Simulation summary

When the lithium nickel fluoride Li₄NiF₇ (F-43m) is calculated with DFT-PBE (remark: doubtful), the unit cell volume is 571.0 Å³ and the number of formula units Z is 4. When the Zr-In-Ga compound ZrInGa₂ (I-4m2) is calculated with rev-vdW-DF2, the cell volume V (Z = 2) is 153.4 Å³. We ran rVV10 on C₂₄H₁₂B₂N₄S₄ (P-1) and found that its unit cell volume is 556.3 Å³ and its number of formula units Z is 1. When the hafnium molybdenum niobium nitride Hf₂MoNbN₄ (P-6m2) is calculated with DFT-PBEsol, the volume of the unit cell (Z = 1) is 85.69 Å³ and the volume per atom is 10.71 Å³.